First-principles data

O9 Pb3 Ti2 Zr1 in Cm, #8, Ti-on-Zr antisite defect (Ti_Zr), in the growth that favours it most
functional: r2SCAN with HSE06 band edges
remark: further charges may be stable; Its formation energy is below zero at every Fermi level, so either the crystal takes up this defect in bulk, or a competing phase that would limit it isn't listed
charge-state -2 formation energy (EF at the VB maximum): 6.92 eV